DFT results

| Formula | Symmetry | Functional | Result |
|---|---|---|---|
| B$_4$Ba$_3$Be$_4$O$_{21}$Si$_4$ | Pmn2$_1$, orthorhombic | r2SCAN, harmonic | ω$_{upper}$/ω$_{lower}$ of the lowest phonon gap (r2SCAN, 1 if none) 1.03; zero-point energy (r2SCAN) 103.6 meV/atom; r2SCAN vibrational entropy at 298 K 479 J/(mol K) |
| NbGaAl4 | P6322 | r2SCAN, harmonic | ω$_{upper}$/ω$_{lower}$ of the lowest phonon gap (r2SCAN, 1 if none) 1; zero-point energy (r2SCAN) 38.6 meV/atom; r2SCAN vibrational entropy at 298 K 169.8 J/(mol K) |
| B$_{16}$O$_3$TiY$_{10}$ | P$\bar{3}$m1, trigonal | r2SCAN, harmonic | ω$_{upper}$/ω$_{lower}$ of the lowest phonon gap (r2SCAN, 1 if none) 1.13; zero-point energy (r2SCAN) 72.1 meV/atom; r2SCAN vibrational entropy at 298 K 489 J/(mol K) |
| Al$_2$GeTi | I4/mmm, tetragonal | r2SCAN, harmonic | ω$_{upper}$/ω$_{lower}$ of the lowest phonon gap (r2SCAN, 1 if none) 1; zero-point energy (r2SCAN) 42.8 meV/atom; r2SCAN vibrational entropy at 298 K 102.0 J/(mol K) |
| Al$_3$CuLa$_4$O$_{12}$ | P$\bar{1}$, triclinic | harmonic phonons (r2SCAN, with PBEsol+U's Born charges) | ω$_{upper}$/ω$_{lower}$ of the lowest phonon gap (r2SCAN, 1 if none) 1; zero-point energy (r2SCAN) 65.5 meV/atom; r2SCAN vibrational entropy at 298 K 382 J/(mol K); C$_v$ (r2SCAN, harmonic, T = 298 K) 384 J/(mol K) |
| Ti4Ge3Si | P21/m | r2SCAN, harmonic | ω$_{upper}$/ω$_{lower}$ of the lowest phonon gap (r2SCAN, 1 if none) 1.13; zero-point energy (r2SCAN) 43.0 meV/atom; r2SCAN vibrational entropy at 298 K 203.2 J/(mol K) |
| Bi2MoO6 | P21 | r2SCAN+rVV10, harmonic | ω$_{upper}$/ω$_{lower}$ of the lowest phonon gap (r2SCAN, 1 if none) 1.12; zero-point energy (r2SCAN) 58.6 meV/atom; r2SCAN vibrational entropy at 298 K 231.3 J/(mol K) |
| Tl2BaO2 | R-3m | r2SCAN+rVV10, harmonic | ω$_{upper}$/ω$_{lower}$ of the lowest phonon gap (r2SCAN, 1 if none) 1.22; zero-point energy (r2SCAN) 26.2 meV/atom; r2SCAN vibrational entropy at 298 K 210.5 J/(mol K) |